r2SCAN+D4 gives Ta5SeS (space group I4mm) a magnetic moment per formula unit of 0.00 μB. rev-vdW-DF2 predicts that TlSbTe2 (space group R-3m) has a total spin moment of 0.00 μB/formula unit.